Computed values

Q: What does r2SCAN give for B6ScVW2 (space group Amm2)?
A: The volumetric mass density is 9.37 g/cm^3, the cohesive energy E_c is 6.84 eV per atom and the total DOS at the Fermi energy is 0.26 per eV per atom.

Q: What does PBE give for chalcostibite copper antimony disulfide (non-spin-polarized)?
A: The volumetric mass density is 4.86 g/cm^3 and the cohesive energy E_c is 3.34 eV per atom.
When CuSbS2 (chalcostibite, Pnma) is measured, the density is 4.95 g/cm³.

Task: estimate the r2SCAN+rVV10 result for CoCl2 (space group I41/amd).
Answer: volumetric mass density 3.52 g/cm^3, energy relative to the most stable decomposition products 11 meV atom⁻¹ and cohesive energy E_c 3.60 eV per atom
As measured, CoCl2 (R-3m) has a density of 3.4 g/cm³ (298 K) and a cohesive energy of 3.47 eV per atom.

Task: estimate the PBEsol result for Ti2WAl5 (space group P4/mmm).
Answer: volumetric mass density 5.602 g/cm^3, average distance from each atom to its closest neighbor 2.740 Å, unit-cell parameter a 3.875 Å, c-axis lattice parameter 8.182 Å and ⟨d_NN⟩ (W site, 12-fold coordination) 2.774 Å

Task: estimate the r2SCAN result for C3GaTi4 MAX phase.
Answer: volumetric mass density 5.18 g/cm^3, energy relative to the most stable decomposition products -3 meV atom⁻¹, cohesive energy E_c 6.49 eV per atom and total DOS at the Fermi energy 0.22 per eV per atom

Task: estimate the r2SCAN result for C2Mg3O4Ti5 (space group R-3m).
Answer: volumetric mass density 4.34 g/cm^3, cohesive energy E_c 5.93 eV per atom and total DOS at the Fermi energy 0.285 per eV per atom

Task: estimate the PBEsol result for Ca3N6Re2 (space group I4/mmm).
Answer: volumetric mass density 6.78 g/cm^3 and total DOS at the Fermi energy 0.28 per eV per atom

Q: What does r2SCAN give for Mn3Pt (space group P-4m2)?
A: The volumetric mass density is 10.25 g/cm^3, the cohesive energy E_c is 4.31 eV per atom and the total DOS at the Fermi energy is 0.59 per eV per atom.

Q: What does r2SCAN+rVV10 give for BLaMoO6 (space group P21)?
A: The volumetric mass density is 4.97 g/cm^3, the energy relative to the most stable decomposition products is 4 meV atom⁻¹ and the cohesive energy E_c is 6.60 eV per atom.

Q: What does PBEsol give for In3STe2 (space group P-3m1)?
A: The volumetric mass density is 6.558 g/cm^3, the average distance from each atom to its closest neighbor is 2.933 Å, the unit-cell parameter a is 4.237 Å, the c-axis lattice parameter is 10.29 Å and the ⟨d_NN⟩ (In site, 6-fold coordination) is 2.992 Å.

Q: What does r2SCAN give for AuInLa (space group P-62m)?
A: The volumetric mass density is 9.81 g/cm^3, the energy relative to the most stable decomposition products is -60 meV atom⁻¹, the cohesive energy E_c is 4.12 eV per atom and the total DOS at the Fermi energy is 0.44 per eV per atom.

Task: estimate the r2SCAN+rVV10 result for tin ditelluride (space group P-3m1).
Answer: volumetric mass density 6.73 g/cm^3, cohesive energy E_c 2.97 eV per atom and total DOS at the Fermi energy 0.52 per eV per atom